Calculated properties

| formula | space group | method | result |
|---|---|---|---|
| K2AgCl | Cmcm | GAM | unit cell volume (16 atoms) 582.6 Å³ |
| RaPdHg | #194 | DFT-PBE | volume of the conventional unit cell 188.9 Å³; number of atoms in the cell 6 |
| Zr8Re | #148 | DFT (r2SCAN) | unit cell volume (hexagonal axes, Z = 3) 599.7 Å³ |
| CoCu2 | #225 | EAM (force field) | unit-cell volume (12 atoms) 170.5 Å³ |
| Cs2HfO3 | #14 | DFT (r2SCAN) | unit cell volume (72 atoms) 1854 Å³ |
| Sn3Te4 | R-3m | rev-vdW-DF2 | cell volume (hexagonal axes) 676.1 Å³; number of atoms in the cell 21 |
| Ba2RhNi | #160 | DFT (r2SCAN) | unit cell volume (hexagonal axes, 12 atoms) 409.1 Å³ |
| ordered In0.8Al0.2P0.8Sb0.2 | #44 | DFT (r2SCAN) | unit cell volume 524.3 Å³; number of atoms in the cell 20 |